We ran r²SCAN on PtTi (space group Cmcm, #63) (without spin polarization) and found that its ρ is 12.54 g/cm3 and its DOS at E<sub>F</sub> is 0.25 per eV per atom. We ran r²SCAN on LiN<sub>2</sub>U (space group I4<sub>1</sub>/amd, #141) and found that its ρ is 8.47 g/cm3 and its crystal binding energy relative to isolated atoms is 5.58 eV per atom. When CrGeTa (space group P4/nmm, #129) is calculated with r²SCAN, the ρ is 11.06 g/cm3, the crystal binding energy relative to isolated atoms is 5.32 eV per atom and the DOS at E<sub>F</sub> is 0.50 per eV per atom. When KMoO<sub>6</sub>V (space group Pnma, #62) is calculated with r²SCAN, the ρ is 3.65 g/cm3, the decomposition energy ΔE<sub>d</sub> (compound minus competing phases) is 12 meV/atom and the crystal binding energy relative to isolated atoms is 5.47 eV per atom. We ran r²SCAN on FePSc (space group Pnma, #62) and found that its ρ is 5.05 g/cm3, its decomposition energy ΔE<sub>d</sub> (compound minus competing phases) is 62 meV/atom, its crystal binding energy relative to isolated atoms is 5.09 eV per atom and its DOS at E<sub>F</sub> is 0.19 per eV per atom. We ran rev-vdW-DF2 on TbHCl2 (space group P63/mmc) and found that its ρ is 4.89 g/cm3 and its decomposition energy ΔE<sub>d</sub> (compound minus competing phases) is -38 meV/atom. When Cl<sub>7</sub>Ge<sub>2</sub>Na<sub>3</sub> (space group P1, #1) is calculated with r2SCAN+rVV10, the ρ is 2.46 g/cm3, the decomposition energy ΔE<sub>d</sub> (compound minus competing phases) is 32 meV/atom and the crystal binding energy relative to isolated atoms is 3.25 eV per atom. We ran r²SCAN on CHfNZr (space group Pm, #6) (m/n superlattice, m = 2, n = 2) and found that its ρ is 9.971 g/cm3, its nearest-neighbor distance averaged over all atoms is 2.284 Å, its a-axis lattice constant is 5.650 Å, its b-axis lattice constant is 3.268 Å, its c-axis lattice parameter is 10.83 Å and its ∠(a, c) of the conventional cell is 99.96 °.